Simulation summary

NaCa2IO6 [P21/c]
functional: r²SCAN
largest principal value of the r2SCAN BTE lattice thermal conductivity tensor at 300 K: 2.79 W/m·K
phonon mean-free-path at a normalised accumulated thermal conductivity of 0.5 at 300 K (Peierls–Boltzmann equation, r²SCAN): 19.4 nm
directionally averaged lattice thermal conductivity κl at 300 K for a monoisotopic composition (Peierls–Boltzmann equation, r2SCAN): 2.62 W/m·K
Γ_4ph/Γ_total of heat-carrying phonons at 300 K (r2SCAN, BTE): 13 %

K2Hf(AsO4)2 [#147]
functional: r²SCAN
largest principal value of the r2SCAN BTE lattice thermal conductivity tensor at 300 K: 2.11 W/m·K
phonon mean-free-path at a normalised accumulated thermal conductivity of 0.5 at 300 K (Peierls–Boltzmann equation, r²SCAN): 31.8 nm
directionally averaged lattice thermal conductivity κl at 300 K for a monoisotopic composition (Peierls–Boltzmann equation, r2SCAN): 1.87 W/m·K
Γ_4ph/Γ_total of heat-carrying phonons at 300 K (r2SCAN, BTE): 18 %

Fr4CdP2 [R-3m], temperature: 300
functional: r2SCAN+rVV10
largest principal value of the r2SCAN BTE lattice thermal conductivity tensor at 300 K: 0.58 W/m·K
κ_lat along the lowest-conductivity axis (T = 300 K, BTE, r²SCAN): 0.46 W/m·K
lattice thermal conductivity anisotropy ratio κ_max/κ_min at 300 K (BTE, r2SCAN): 1.26
directionally averaged lattice thermal conductivity κl at 300 K for a monoisotopic composition (Peierls–Boltzmann equation, r2SCAN): 0.54 W/m·K
average phonon linewidth-to-frequency ratio at 300 K from the Boltzmann transport equation with r2SCAN: 4.9 %
relative coherence contribution to the lattice thermal conductivity at 300 K (BTE, r2SCAN): 12 %

LiHgAlF6 [P-31c], temperature: 300
functional: r²SCAN
largest principal value of the r2SCAN BTE lattice thermal conductivity tensor at 300 K: 3.04 W/m·K
κ_lat along the lowest-conductivity axis (T = 300 K, BTE, r²SCAN): 2.82 W/m·K
lattice thermal conductivity anisotropy ratio κ_max/κ_min at 300 K (BTE, r2SCAN): 1.08
directionally averaged lattice thermal conductivity κl at 300 K for a monoisotopic composition (Peierls–Boltzmann equation, r2SCAN): 2.90 W/m·K
mode-averaged phonon linewidth normalized by frequency at 300 K with the r2SCAN meta-GGA: 4.8 %
off-diagonal share of κ_lat at 300 K with the r2SCAN meta-GGA: 16 %

YAlO3 [#62], temperature: 300, grain: 20
functional: r²SCAN
largest principal value of the r2SCAN BTE lattice thermal conductivity tensor at 300 K: 12.39 W/m·K
directionally averaged lattice thermal conductivity κl at 300 K for a monoisotopic composition (Peierls–Boltzmann equation, r2SCAN): 11.40 W/m·K
Γ_4ph/Γ_total of heat-carrying phonons at 300 K (r2SCAN, BTE): 3 %
phonon mean-free-path at a normalised accumulated thermal conductivity of 0.5 at 300 K (Peierls–Boltzmann equation, r²SCAN): 86.4 nm

Na3Ca2TaO6 [#70], temperature: 300
functional: r²SCAN
largest principal value of the r2SCAN BTE lattice thermal conductivity tensor at 300 K: 4.69 W/m·K
directionally averaged lattice thermal conductivity κl at 300 K for a monoisotopic composition (Peierls–Boltzmann equation, r2SCAN): 4.60 W/m·K
Γ_4ph/Γ_total of heat-carrying phonons at 300 K (r2SCAN, BTE): 8 %
phonon mean-free-path at a normalised accumulated thermal conductivity of 0.5 at 300 K (Peierls–Boltzmann equation, r²SCAN): 40.7 nm

behierite (TaBO4), temperature: 300
functional: r²SCAN
largest principal value of the r2SCAN BTE lattice thermal conductivity tensor at 300 K: 52.06 W/m·K
directionally averaged lattice thermal conductivity κl at 300 K for a monoisotopic composition (Peierls–Boltzmann equation, r2SCAN): 46.25 W/m·K
Γ_4ph/Γ_total of heat-carrying phonons at 300 K (r2SCAN, BTE): 2 %
phonon mean-free-path at a normalised accumulated thermal conductivity of 0.5 at 300 K (Peierls–Boltzmann equation, r²SCAN): 186.4 nm

Li4TiGeO6 [#12]
functional: r²SCAN
largest principal value of the r2SCAN BTE lattice thermal conductivity tensor at 300 K: 4.92 W/m·K
phonon mean-free-path at a normalised accumulated thermal conductivity of 0.5 at 300 K (Peierls–Boltzmann equation, r²SCAN): 13.1 nm
directionally averaged lattice thermal conductivity κl at 300 K for a monoisotopic composition (Peierls–Boltzmann equation, r2SCAN): 4.14 W/m·K
Γ_4ph/Γ_total of heat-carrying phonons at 300 K (r2SCAN, BTE): 21 %

Li2PtO3 [C2/m], temperature: 300, grain: 20
functional: r²SCAN
largest principal value of the r2SCAN BTE lattice thermal conductivity tensor at 300 K: 4.63 W/m·K
directionally averaged lattice thermal conductivity κl at 300 K for a monoisotopic composition (Peierls–Boltzmann equation, r2SCAN): 4.07 W/m·K
Γ_4ph/Γ_total of heat-carrying phonons at 300 K (r2SCAN, BTE): 22 %
phonon mean-free-path at a normalised accumulated thermal conductivity of 0.5 at 300 K (Peierls–Boltzmann equation, r²SCAN): 16.7 nm

Li2Th5As2O8 [#139], temperature: 300
functional: r²SCAN
largest principal value of the r2SCAN BTE lattice thermal conductivity tensor at 300 K: 10.01 W/m·K
directionally averaged lattice thermal conductivity κl at 300 K for a monoisotopic composition (Peierls–Boltzmann equation, r2SCAN): 7.87 W/m·K
Γ_4ph/Γ_total of heat-carrying phonons at 300 K (r2SCAN, BTE): 5 %
phonon mean-free-path at a normalised accumulated thermal conductivity of 0.5 at 300 K (Peierls–Boltzmann equation, r²SCAN): 21.2 nm

Cs3CuTiS4 [#5], temperature: 300
functional: r²SCAN
largest principal value of the r2SCAN BTE lattice thermal conductivity tensor at 300 K: 0.70 W/m·K
κ_lat along the lowest-conductivity axis (T = 300 K, BTE, r²SCAN): 0.25 W/m·K
lattice thermal conductivity anisotropy ratio κ_max/κ_min at 300 K (BTE, r2SCAN): 2.86
directionally averaged lattice thermal conductivity κl at 300 K for a monoisotopic composition (Peierls–Boltzmann equation, r2SCAN): 0.45 W/m·K
mode-averaged phonon linewidth normalized by frequency at 300 K with the r2SCAN meta-GGA: 4.9 %
off-diagonal share of κ_lat at 300 K with the r2SCAN meta-GGA: 20 %

NaTl2GaF6 [#225], temperature: 300
functional: r²SCAN
largest principal value of the r2SCAN BTE lattice thermal conductivity tensor at 300 K: 0.89 W/m·K
κ_lat along the lowest-conductivity axis (T = 300 K, BTE, r²SCAN): 0.89 W/m·K
lattice thermal conductivity anisotropy ratio κ_max/κ_min at 300 K (BTE, r2SCAN): 1.00
directionally averaged lattice thermal conductivity κl at 300 K for a monoisotopic composition (Peierls–Boltzmann equation, r2SCAN): 0.89 W/m·K
average phonon linewidth-to-frequency ratio at 300 K from the Boltzmann transport equation with r2SCAN: 7.8 %
relative coherence contribution to the lattice thermal conductivity at 300 K (BTE, r2SCAN): 22 %